Calculated properties

Zr2Al3C4 [P63/mmc] was studied in r²SCAN, where its plasma energy equals 3.79 eV, its Fermi velocity v_F (rms) equals 7.96 ×10⁵ m/s, its product of resistivity and mean free path equals 27.2 ×10⁻¹⁶ Ω m², its lowest Drude plasma frequency equals 0.67 eV, its highest plasma frequency ω_p in any direction equals 4.62 eV and its ρλ product along the best axis equals 18.4 ×10⁻¹⁶ Ω m². Within r²SCAN, Ti3Ni2Rh [P2/m] is found to have a plasma energy of 3.56 eV, a Fermi velocity v_F (rms) of 2.86 ×10⁵ m/s, a product of resistivity and mean free path of 11.7 ×10⁻¹⁶ Ω m², a lowest Drude plasma frequency of 3.04 eV, a highest plasma frequency ω_p in any direction of 3.92 eV and a ρλ product along the best axis of 9.41 ×10⁻¹⁶ Ω m². Within r²SCAN, CaTi2S4 [P-1] is found to have a plasma energy of 1.47 eV, a Fermi velocity v_F (rms) of 3.13 ×10⁵ m/s, a product of resistivity and mean free path of 75.8 ×10⁻¹⁶ Ω m², a lowest Drude plasma frequency of 0.18 eV, a highest plasma frequency ω_p in any direction of 2.52 eV and a ρλ product along the best axis of 26.3 ×10⁻¹⁶ Ω m². Within r²SCAN, Mg2Pd3Cu2 [C2/m] is found to have a plasma energy of 6.28 eV, a Fermi velocity v_F (rms) of 8.07 ×10⁵ m/s, a product of resistivity and mean free path of 10.6 ×10⁻¹⁶ Ω m², a lowest Drude plasma frequency of 6.06 eV, a highest plasma frequency ω_p in any direction of 6.54 eV and a ρλ product along the best axis of 10.2 ×10⁻¹⁶ Ω m². Within r²SCAN, Sc3Cu4Sn4 [Immm] is found to have a plasma energy of 3.03 eV, a Fermi velocity v_F (rms) of 5.72 ×10⁵ m/s, a product of resistivity and mean free path of 33.1 ×10⁻¹⁶ Ω m², a lowest Drude plasma frequency of 2.31 eV, a highest plasma frequency ω_p in any direction of 3.59 eV and a ρλ product along the best axis of 25.3 ×10⁻¹⁶ Ω m². Sc6As5Te [C2/m] was studied in r²SCAN, where its plasma energy equals 3.17 eV, its Fermi velocity v_F (rms) equals 6.44 ×10⁵ m/s, its product of resistivity and mean free path equals 32.0 ×10⁻¹⁶ Ω m², its lowest Drude plasma frequency equals 3.11 eV, its highest plasma frequency ω_p in any direction equals 3.25 eV and its ρλ product along the best axis equals 30.3 ×10⁻¹⁶ Ω m². Within r²SCAN, Mg3Pd6Al [P21/m] is found to have a plasma energy of 4.61 eV, a Fermi velocity v_F (rms) of 6.26 ×10⁵ m/s, a product of resistivity and mean free path of 15.4 ×10⁻¹⁶ Ω m², a lowest Drude plasma frequency of 3.51 eV, a highest plasma frequency ω_p in any direction of 5.47 eV and a ρλ product along the best axis of 11.1 ×10⁻¹⁶ Ω m². Ba3Pt2Ag3 [Cmcm] was studied in r²SCAN, where its plasma energy equals 2.23 eV, its Fermi velocity v_F (rms) equals 4.51 ×10⁵ m/s, its product of resistivity and mean free path equals 47.3 ×10⁻¹⁶ Ω m², its lowest Drude plasma frequency equals 1.86 eV, its highest plasma frequency ω_p in any direction equals 2.60 eV and its ρλ product along the best axis equals 34.3 ×10⁻¹⁶ Ω m². LaSc5Al4 [P4/mmm] was studied in r²SCAN, where its plasma energy equals 2.90 eV, its Fermi velocity v_F (rms) equals 3.75 ×10⁵ m/s, its product of resistivity and mean free path equals 23.6 ×10⁻¹⁶ Ω m², its lowest Drude plasma frequency equals 2.38 eV, its highest plasma frequency ω_p in any direction equals 3.12 eV and its ρλ product along the best axis equals 20.3 ×10⁻¹⁶ Ω m². Within r²SCAN, Cu2Sn [P4/nmm] is found to have a plasma energy of 8.04 eV, a Fermi velocity v_F (rms) of 11.0 ×10⁵ m/s, a product of resistivity and mean free path of 8.69 ×10⁻¹⁶ Ω m², a lowest Drude plasma frequency of 7.35 eV, a highest plasma frequency ω_p in any direction of 8.36 eV and a ρλ product along the best axis of 8.04 ×10⁻¹⁶ Ω m². Within r²SCAN, rubidium-intercalated graphite (RbC8) is found to have a plasma energy of 3.98 eV, a Fermi velocity v_F (rms) of 6.39 ×10⁵ m/s, a product of resistivity and mean free path of 22.1 ×10⁻¹⁶ Ω m², a lowest Drude plasma frequency of 1.06 eV, a highest plasma frequency ω_p in any direction of 4.83 eV and a ρλ product along the best axis of 15.4 ×10⁻¹⁶ Ω m². Within r²SCAN, TaAl4 [I4/m] is found to have a plasma energy of 4.25 eV, a Fermi velocity v_F (rms) of 4.55 ×10⁵ m/s, a product of resistivity and mean free path of 13.2 ×10⁻¹⁶ Ω m², a lowest Drude plasma frequency of 3.34 eV, a highest plasma frequency ω_p in any direction of 4.63 eV and a ρλ product along the best axis of 11.2 ×10⁻¹⁶ Ω m².